Simulation summary

crystal	space group	case	theory	remark	electron effective mass [m_e]	observed
CoPS	Pbca	-	r2SCAN meta-GGA	-	1.80	-
monoclinic F5PdZn	C2/c	-	r2SCAN meta-GGA	-	1.80	-
infinite-layer SrCuO2	P4/mmm	-	HSE06 hybrid DFT	-	0.79	-
tetragonal Ba2I2MgS2	I4/mmm	-	r2SCAN meta-GGA	-	0.51	-
RbKSnO3	C2/c	-	r2SCAN meta-GGA	-	0.44	-
SrGaSiH	P3m1	+1.2% biaxial strain in the (10-10) plane	HSE06 hybrid DFT	-	0.27	-
tetragonal AgAlGeSe4	I-4	-	DFT-LDA	doubtful	0.46	-
monoclinic BeFeGe2O6	C2/c	-	r²SCAN+U	-	0.42	-
C16H22STi	P-1	-	r²SCAN+rVV10	-	19.00	-
monoclinic ILaN	C2/m	-	r²SCAN+rVV10	-	1.70	-
monoclinic C4Cl6	C2/m	-	r²SCAN+rVV10	-	1.71	-
BAl2P2As	P3m1	-	HSE12s	-	0.31	-
rhombohedral Cl6GaSb	R-3	-	r2SCAN meta-GGA	-	0.85	-
trigonal Ba4Cr2NbS9	P321	-	r2SCAN meta-GGA	-	2.80	-
monoclinic I4In2LiTl	P2/m	-	r²SCAN+rVV10	-	0.39	-
HgPbZn8Se6Te4	C2	-	SOGGA	-	0.16	-
orthorhombic GeO8Sn3	Immm	-	HSE06 with spin-orbit coupling where it matters, over all directions	-	0.24	-
C11H12Cl3NO3	P-1	-	r²SCAN+rVV10	-	3.60	-
K2AuBr7	I4/mmm	-	r²SCAN+rVV10	-	0.32	-
C24H20Br2O6	P-1	-	r²SCAN+rVV10	-	4.40	-
monoclinic C6H8N4O2	P21/c	-	r²SCAN+rVV10	-	3.80	-
trigonal CdMg3S6Zn2	P3m1	-	r2SCAN meta-GGA	-	0.26	-
trigonal CsH6PbRh	P3m1	-	r2SCAN meta-GGA	-	0.81	-
orthorhombic InS	Pnnm	under uniaxial strain of +1% in the [001] direction	HSE06 hybrid DFT	-	0.48	unstrained InS (orthorhombic, Pnnm): electron mass 0.4 m_e
monoclinic BiCaCuTe3	P21/m	-	r2SCAN meta-GGA	doubtful	0.33	-
trigonal As2CsRbZn2	P-3m1	-	r²SCAN+rVV10	-	0.13	-
CdHgZn6Se8	P3m1	-	GGA-PBEsol	doubtful: the gap is so narrow that the bands may be inverted	0.05	-
tetragonal Cs2H4Ni	I4/mmm	-	r2SCAN meta-GGA	-	0.58	-
rhombohedral F6OsRb	R-3m	-	HSE12	doubtful	6.08	-
ilmenite-type CuO3V	R-3	-	GGA-PBEsol	-	1.56	-
monoclinic AuCl2CsIRb3	Pm	-	PBEsol+D3(BJ)	doubtful	0.78	-
ThPaSbN2	I4mm	-	r2SCAN meta-GGA	-	0.74	-